crystal  symmetry  functional  result
Sc2Ru2Al  Immm  r²SCAN  unit-cell volume 175.5 Å³; number of atoms in the cell 10
tetragonal Cr1 Mo2 O6  P42/mnm  HSE  unit cell volume 188.6 Å³; number of formula units Z 2; volume per atom 10.48 Å³
Pd5NiGe4  Pm  r²SCAN  cell volume V 155.7 Å³; number of formula units Z 1; volume per atom 15.57 Å³
hexagonal Pt1 Sb1 Sr1  P-6m2  PET-OMat-S (machine-learned potential)  unit-cell volume (3 atoms) 82.64 Å³; volume per atom 27.55 Å³
rhombohedral molybdenum disulfide  -  r²SCAN+rVV10  unit-cell volume (hexagonal axes, 9 atoms) 162.0 Å³
tetragonal lead titanate  P4mm  r²SCANh  unit cell volume 65.90 Å³; number of atoms in the cell 5
AuGa3  Amm2  MACE-MPA-0 (machine-learned potential)  unit cell volume (8 atoms) 150.8 Å³
ScIrPdGa  I-4m2  r²SCAN  cell volume V 123.4 Å³; number of atoms in the cell 8; volume per atom 15.42 Å³